First-principles data

Crystal & Space group & Functional & Result \\
\hline
Sn$_4$S$_5$TeSe$_2$ & Cm, No. 8 & optB88-vdW & cell volume 643.4 Å³; number of formula units Z 2; volume per atom 26.81 Å³ \\
TiMoN & P3m1 & RPBE & unit cell volume 37.53 Å³; number of formula units Z 1 \\
NbSe$_2$H & R3m, No. 160 & HSE06+D3(BJ) & unit cell volume (hexagonal axes) 185.9 Å³; number of atoms in the cell 12 \\
Mn$_6$InSnC$_2$ & P4/mmm, No. 123 & SevenNet-0 (machine-learned potential) & unit cell volume (10 atoms) 120.4 Å³; volume per atom 12.04 Å³ \\
Cs2BaCaZnSe4 & Cm & PET-OMAD-S (machine-learned potential) & volume of the conventional unit cell (Z = 2) 632.2 Å³ \\
Na$_3$Sr$_2$NbO$_6$ & Fddd, No. 70 & DFT (r2SCAN) & cell volume V 1357 Å³; number of atoms in the cell 96 \\
Na$_3$Ba$_2$CaP$_2$Sb & Amm2, No. 38 & PET-MAD-S 1.6 (machine-learned potential) & conventional cell volume (18 atoms) 509.3 Å³ \\
EuV(PO4)2 & C2/m & r2SCAN+U & cell volume V 294.5 Å³; number of atoms in the cell 24 \\